Simulation summary

When amorphous Ge46Ga12Sb11Se31 is calculated with r2SCAN+rVV10 (remark: a learned potential made the glass; this method failed its lab check; its conductivities tend to be low), the AF thermal conductivity at 600 K is 0.234 W/m·K. We ran r2SCAN+rVV10 on melt-quenched amorphous gallium-silicon-selenium (10 at.% Ga, 28 at.% Si and 62 at.% Se) (remark: a learned potential made the glass; this method failed its lab check; its conductivities tend to be low) and found that its AF thermal conductivity at 100 K is 0.145 W/m·K, its AF thermal conductivity at 150 K is 0.159 W/m·K, its AF thermal conductivity at 200 K is 0.167 W/m·K, its AF thermal conductivity at 250 K is 0.172 W/m·K, its AF thermal conductivity at 400 K is 0.178 W/m·K and its AF thermal conductivity at 500 K is 0.179 W/m·K. We ran r2SCAN+rVV10 on melt-quenched amorphous SiB12.833C2N0.833 (1.938 g/cc) (remark: a learned potential made the glass; this method failed its lab check; its conductivities tend to be low) and found that its AF thermal conductivity at 100 K is 0.379 W/m·K, its AF thermal conductivity at 150 K is 0.631 W/m·K, its AF thermal conductivity at 200 K is 0.841 W/m·K, its AF thermal conductivity at 250 K is 1.00 W/m·K, its AF thermal conductivity at 400 K is 1.29 W/m·K and its AF thermal conductivity at 500 K is 1.38 W/m·K. We ran r2SCAN+rVV10 on amorphous Hf43Y37La15Al5 oxide (remark: a learned potential made the glass; this method failed its lab check; its conductivities tend to be low) and found that its AF thermal conductivity at 600 K is 0.918 W/m·K. When melt-quenched amorphous Al19.6Si7.7Y5.8La5.4O61.5 is calculated with r2SCAN+rVV10 (remark: a learned potential made the glass; this method failed its lab check; its conductivities tend to be low), the AF thermal conductivity at 100 K is 0.416 W/m·K, the AF thermal conductivity at 150 K is 0.602 W/m·K, the AF thermal conductivity at 200 K is 0.737 W/m·K, the AF thermal conductivity at 250 K is 0.835 W/m·K, the AF thermal conductivity at 400 K is 0.996 W/m·K and the AF thermal conductivity at 500 K is 1.05 W/m·K. When melt-quenched amorphous silicon-antimony-tellurium-sulfur (16 at.% Si, 12 at.% Sb, 49 at.% Te and 23 at.% S) is calculated with r2SCAN+rVV10 (remark: a learned potential made the glass; this method failed its lab check; its conductivities tend to be low), the AF thermal conductivity at 100 K is 0.109 W/m·K, the AF thermal conductivity at 150 K is 0.114 W/m·K, the AF thermal conductivity at 200 K is 0.116 W/m·K, the AF thermal conductivity at 250 K is 0.117 W/m·K, the AF thermal conductivity at 400 K is 0.119 W/m·K and the AF thermal conductivity at 500 K is 0.119 W/m·K. We ran r2SCAN+rVV10 on melt-quenched amorphous Sn18.9Si9.6In5.8O65.7 (remark: a learned potential made the glass; this method failed its lab check; its conductivities tend to be low) and found that its AF thermal conductivity at 600 K is 0.759 W/m·K. When melt-quenched amorphous Sn23.1Ga9.7Zn3.2O64 is calculated with r2SCAN+rVV10 (remark: a learned potential made the glass; this method failed its lab check; its conductivities tend to be low), the AF thermal conductivity at 100 K is 0.444 W/m·K, the AF thermal conductivity at 150 K is 0.599 W/m·K, the AF thermal conductivity at 200 K is 0.707 W/m·K, the AF thermal conductivity at 250 K is 0.783 W/m·K, the AF thermal conductivity at 400 K is 0.903 W/m·K and the AF thermal conductivity at 500 K is 0.939 W/m·K. We ran r2SCAN+rVV10 on melt-quenched amorphous germanium-tellurium-selenium-sulfur (20 at.% Ge, 50 at.% Te, 25 at.% Se and 5 at.% S) (remark: a learned potential made the glass; this method failed its lab check; its conductivities tend to be low) and found that its AF thermal conductivity at 100 K is 0.116 W/m·K, its AF thermal conductivity at 150 K is 0.120 W/m·K, its AF thermal conductivity at 200 K is 0.122 W/m·K, its AF thermal conductivity at 250 K is 0.123 W/m·K, its AF thermal conductivity at 400 K is 0.124 W/m·K and its AF thermal conductivity at 500 K is 0.124 W/m·K. We ran r2SCAN+rVV10 on melt-quenched amorphous Al26.8Sc13.2O60 (remark: a learned potential made the glass; this method failed its lab check; its conductivities tend to be low) and found that its AF thermal conductivity at 600 K is 1.70 W/m·K. When amorphous Hf77Al23 oxide is calculated with r2SCAN+rVV10 (remark: a learned potential made the glass; this method failed its lab check; its conductivities tend to be low), the AF thermal conductivity at 600 K is 1.02 W/m·K. We ran r2SCAN+rVV10 on melt-quenched amorphous SiCN:H (43 at.% Si, 21 at.% C, 27 at.% N and 9 at.% H, 2.429 g/cc) (remark: a learned potential made the glass; this method failed its lab check; its conductivities tend to be low) and found that its AF thermal conductivity at 600 K is 1.33 W/m·K. When melt-quenched amorphous Hf24.6Al16.4O29.5N29.5 is calculated with r2SCAN+rVV10 (remark: a learned potential made the glass; this method failed its lab check; its conductivities tend to be low), the AF thermal conductivity at 600 K is 0.939 W/m·K. When melt-quenched amorphous Al16.5Si14.6Zr3.8B3.4O51.8N9.9 is calculated with r2SCAN+rVV10 (remark: a learned potential made the glass; this method failed its lab check; its conductivities tend to be low), the AF thermal conductivity at 100 K is 0.437 W/m·K, the AF thermal conductivity at 150 K is 0.650 W/m·K, the AF thermal conductivity at 200 K is 0.808 W/m·K, the AF thermal conductivity at 250 K is 0.924 W/m·K, the AF thermal conductivity at 400 K is 1.12 W/m·K and the AF thermal conductivity at 500 K is 1.19 W/m·K. When melt-quenched amorphous SiC:H (67 at.% Si, 13 at.% C and 20 at.% H, 2.402 g/cc) is calculated with r2SCAN+rVV10 (remark: a learned potential made the glass; the alloy has partly unmixed; this method failed its lab check; its conductivities tend to be low), the AF thermal conductivity at 100 K is 0.373 W/m·K, the AF thermal conductivity at 150 K is 0.498 W/m·K, the AF thermal conductivity at 200 K is 0.573 W/m·K, the AF thermal conductivity at 250 K is 0.619 W/m·K, the AF thermal conductivity at 400 K is 0.681 W/m·K and the AF thermal conductivity at 500 K is 0.699 W/m·K. When melt-quenched amorphous In34.8Si4.3O60.9 is calculated with r2SCAN+rVV10 (remark: a learned potential made the glass; this method failed its lab check; its conductivities tend to be low), the AF thermal conductivity at 100 K is 0.421 W/m·K, the AF thermal conductivity at 150 K is 0.544 W/m·K, the AF thermal conductivity at 200 K is 0.627 W/m·K, the AF thermal conductivity at 250 K is 0.682 W/m·K, the AF thermal conductivity at 400 K is 0.766 W/m·K and the AF thermal conductivity at 500 K is 0.790 W/m·K. When amorphous Zn56In24Si20 oxide is calculated with r2SCAN+rVV10 (remark: a learned potential made the glass; this method failed its lab check; its conductivities tend to be low), the AF thermal conductivity at 600 K is 0.766 W/m·K. When melt-quenched amorphous germanium-selenium-sulfur (10 at.% Ge, 57 at.% Se and 33 at.% S) is calculated with r2SCAN+rVV10 (remark: a learned potential made the glass; this method failed its lab check; its conductivities tend to be low), the AF thermal conductivity at 600 K is 0.128 W/m·K. We ran r2SCAN+rVV10 on amorphous As39Ge24Se37 (remark: a learned potential made the glass; this method failed its lab check; its conductivities tend to be low) and found that its AF thermal conductivity at 600 K is 0.170 W/m·K. When melt-quenched amorphous Si19.7La12.2Zr7.5O37N23.7 is calculated with r2SCAN+rVV10 (remark: a learned potential made the glass; this method failed its lab check; its conductivities tend to be low), the AF thermal conductivity at 600 K is 0.819 W/m·K. When melt-quenched amorphous Hf19.6La11.1Sc7.7O49.9N11.7 is calculated with r2SCAN+rVV10 (remark: a learned potential made the glass; this method failed its lab check; its conductivities tend to be low), the AF thermal conductivity at 100 K is 0.393 W/m·K, the AF thermal conductivity at 150 K is 0.536 W/m·K, the AF thermal conductivity at 200 K is 0.641 W/m·K, the AF thermal conductivity at 250 K is 0.715 W/m·K, the AF thermal conductivity at 400 K is 0.831 W/m·K and the AF thermal conductivity at 500 K is 0.865 W/m·K. When melt-quenched amorphous germanium-arsenic-selenium (23 at.% Ge, 9 at.% As and 68 at.% Se) is calculated with r2SCAN+rVV10 (remark: a learned potential made the glass; this method failed its lab check; its conductivities tend to be low), the AF thermal conductivity at 100 K is 0.127 W/m·K, the AF thermal conductivity at 150 K is 0.136 W/m·K, the AF thermal conductivity at 200 K is 0.140 W/m·K, the AF thermal conductivity at 250 K is 0.142 W/m·K, the AF thermal conductivity at 400 K is 0.145 W/m·K and the AF thermal conductivity at 500 K is 0.145 W/m·K. When melt-quenched amorphous Mg20Zr20O60 is calculated with r2SCAN+rVV10 (remark: a learned potential made the glass; this method failed its lab check; its conductivities tend to be low), the AF thermal conductivity at 100 K is 0.508 W/m·K, the AF thermal conductivity at 150 K is 0.748 W/m·K, the AF thermal conductivity at 200 K is 0.919 W/m·K, the AF thermal conductivity at 250 K is 1.04 W/m·K, the AF thermal conductivity at 400 K is 1.21 W/m·K and the AF thermal conductivity at 500 K is 1.27 W/m·K. We ran r2SCAN+rVV10 on melt-quenched amorphous Y31.6Al6.4La2O60 (remark: a learned potential made the glass; this method failed its lab check; its conductivities tend to be low) and found that its AF thermal conductivity at 100 K is 0.477 W/m·K, its AF thermal conductivity at 150 K is 0.651 W/m·K, its AF thermal conductivity at 200 K is 0.765 W/m·K, its AF thermal conductivity at 250 K is 0.840 W/m·K, its AF thermal conductivity at 400 K is 0.950 W/m·K and its AF thermal conductivity at 500 K is 0.981 W/m·K. When melt-quenched amorphous In23.9Ge11.2Sn2.2O62.7 is calculated with r2SCAN+rVV10 (remark: a learned potential made the glass; this method failed its lab check; its conductivities tend to be low), the AF thermal conductivity at 100 K is 0.413 W/m·K, the AF thermal conductivity at 150 K is 0.535 W/m·K, the AF thermal conductivity at 200 K is 0.616 W/m·K, the AF thermal conductivity at 250 K is 0.672 W/m·K, the AF thermal conductivity at 400 K is 0.759 W/m·K and the AF thermal conductivity at 500 K is 0.785 W/m·K. We ran r2SCAN+rVV10 on melt-quenched amorphous Si21.3O54.7Li24 (remark: a learned potential made the glass; this method failed its lab check; its conductivities tend to be low) and found that its AF thermal conductivity at 600 K is 1.24 W/m·K. When melt-quenched amorphous Si13.8Al13La10.4O62.8 is calculated with r2SCAN+rVV10 (remark: a learned potential made the glass; this method failed its lab check; its conductivities tend to be low), the AF thermal conductivity at 100 K is 0.372 W/m·K, the AF thermal conductivity at 150 K is 0.519 W/m·K, the AF thermal conductivity at 200 K is 0.625 W/m·K, the AF thermal conductivity at 250 K is 0.700 W/m·K, the AF thermal conductivity at 400 K is 0.828 W/m·K and the AF thermal conductivity at 500 K is 0.871 W/m·K. When amorphous Si77Y18Ca5 oxynitride with 43% N is calculated with r2SCAN+rVV10 (remark: a learned potential made the glass; this method failed its lab check; its conductivities tend to be low), the AF thermal conductivity at 600 K is 1.08 W/m·K. We ran r2SCAN+rVV10 on melt-quenched amorphous In30.8Sn7.7O61.5 (remark: a learned potential made the glass; this method failed its lab check; its conductivities tend to be low) and found that its AF thermal conductivity at 100 K is 0.445 W/m·K, its AF thermal conductivity at 150 K is 0.580 W/m·K, its AF thermal conductivity at 200 K is 0.674 W/m·K, its AF thermal conductivity at 250 K is 0.738 W/m·K, its AF thermal conductivity at 400 K is 0.835 W/m·K and its AF thermal conductivity at 500 K is 0.864 W/m·K. When melt-quenched amorphous indium-germanium-selenium (13 at.% In, 15 at.% Ge and 72 at.% Se) is calculated with r2SCAN+rVV10 (remark: a learned potential made the glass; this method failed its lab check; its conductivities tend to be low), the AF thermal conductivity at 600 K is 0.145 W/m·K. We ran r2SCAN+rVV10 on amorphous Si80P20 oxide (remark: a learned potential made the glass; this method failed its lab check; its conductivities tend to be low) and found that its AF thermal conductivity at 100 K is 0.430 W/m·K, its AF thermal conductivity at 150 K is 0.596 W/m·K, its AF thermal conductivity at 200 K is 0.713 W/m·K, its AF thermal conductivity at 250 K is 0.798 W/m·K, its AF thermal conductivity at 400 K is 0.952 W/m·K and its AF thermal conductivity at 500 K is 1.01 W/m·K. When melt-quenched amorphous SbTeSe3 is calculated with r2SCAN+rVV10 (remark: a learned potential made the glass; this method failed its lab check; its conductivities tend to be low), the AF thermal conductivity at 600 K is 0.160 W/m·K.